Calculated properties

Formula; Space group; Theory; Result
Ga4PtPd3; R3; r2SCAN; "cell volume V (hexagonal axes) 354.5 Å³; number of atoms in the cell 24"
InSc4N5; I4/m; PET-OMat-S (machine-learned potential); "cell volume V 236.5 Å³; number of formula units Z 2"
Ge2Se3; R-3m; r²SCAN+rVV10; "cell volume V (hexagonal axes) 332.1 Å³; number of atoms in the cell 15; volume per atom 22.14 Å³"
WMoNi2Ge4Si4; C222; r2SCAN; "cell volume V 335.8 Å³; number of formula units Z 2"
CrLa2MgO6; R-3; SevenNet-l3i5 (machine-learned potential); cell volume V (hexagonal axes, 30 atoms) 364.5 Å³
AgNdSrS3; C2/m; r2SCAN; "cell volume V 587.3 Å³; number of atoms in the cell 24; volume per atom 24.47 Å³"
Al3InP4; Amm2; PET-OMat-S+D3(BJ) (machine-learned potential); "cell volume V 343.2 Å³; number of formula units Z 2"
MoRu2Co; P-6m2; PBE; "cell volume V 54.66 Å³; number of atoms in the cell 4"
AlIn4Sb5; Cm; PBEsol; "cell volume V (20 atoms) 668.9 Å³; volume per atom 33.45 Å³"
RuPd; P4/mmm; r2SCAN; "cell volume V 28.41 Å³; number of formula units Z 1"
manganese trifluoride; R-3c; r2SCAN; cell volume V (hexagonal axes, 24 atoms) 324.7 Å³
BeLi2SiSe4; I-4; r2SCAN; "cell volume V 336.8 Å³; number of formula units Z 2"